Formula & Space group & Method & Remark & Result & experiment \\
\hline
C$_{14}$H$_{20}$O$_{2}$S & P1 & r2SCAN+rVV10 & - & ΔE$_{hull}$ 160 meV/atom; atomization energy per atom 4.57 eV per atom; theoretical density 1.27 g/cc & - \\
Ra$_{2}$ZrSe$_{4}$ & I4/mmm & r2SCAN+rVV10 & - & ΔE$_{hull}$ 0.0 meV/atom; atomization energy per atom 4.90 eV per atom; theoretical density 6.29 g/cc; ΔE$_{f}$ with SOC -2.016 eV per atom & - \\
ErCmS$_{3}$ & Cmcm & r2SCAN & 4f levels left out & ΔE$_{hull}$ 5 meV/atom; theoretical density 7.37 g/cc; net magnetisation without the 4f contribution 0.00 μB per formula unit & - \\
CsNp(SO$_{4}$)$_{2}$ & P2$_{1}$/c & r2SCAN+U & - & ΔE$_{hull}$ 0.0 meV/atom; theoretical density 5.03 g/cc & - \\
Y$_{2}$ScZnC & P4/mmm & r2SCAN & - & ΔE$_{hull}$ 39 meV/atom; atomization energy per atom 4.68 eV per atom; theoretical density 4.63 g/cc & - \\
CdZnTe$_{2}$ & I$\bar{4}$2d & r2SCAN+rVV10 & - & ΔE$_{hull}$ 4 meV/atom; atomization energy per atom 2.53 eV per atom; theoretical density 5.77 g/cc; ΔE$_{f}$ with SOC -0.513 eV per atom & - \\
KThCl$_{5}$ & C2/c & r2SCAN+rVV10 & - & ΔE$_{hull}$ 117 meV/atom; atomization energy per atom 4.41 eV per atom; theoretical density 3.22 g/cc; ΔE$_{f}$ with SOC -2.430 eV per atom & - \\
C$_{13}$H$_{14}$Co & Pc & r2SCAN+rVV10 & - & ΔE$_{hull}$ 168 meV/atom; atomization energy per atom 4.92 eV per atom; theoretical density 1.67 g/cc & - \\
Pb$_{2}$AuI$_{7}$ & P$\bar{1}$ & r2SCAN+rVV10 & - & ΔE$_{hull}$ 0.0 meV/atom; atomization energy per atom 2.48 eV per atom; theoretical density 6.48 g/cc; ΔE$_{f}$ with SOC -0.405 eV per atom & - \\
SrBiNbO$_{6}$ & P$\bar{3}$1c & r2SCAN & - & ΔE$_{hull}$ 87 meV/atom; atomization energy per atom 5.31 eV per atom; theoretical density 5.86 g/cc; ΔE$_{f}$ with SOC -2.192 eV per atom & - \\
BaZnSnS4 & Fdd2 & r2SCAN+rVV10 & - & ΔE$_{hull}$ 10 meV/atom; atomization energy per atom 4.06 eV per atom; theoretical density 4.03 g/cc; ΔE$_{f}$ with SOC -1.247 eV per atom & density = 3.99 g/cm³ (calculated from lattice parameters) \\
K$_{4}$V$_{2}$S$_{7}$ & C2/m & r2SCAN+rVV10 & - & ΔE$_{hull}$ 73 meV/atom; atomization energy per atom 3.93 eV per atom; theoretical density 2.19 g/cc & - \\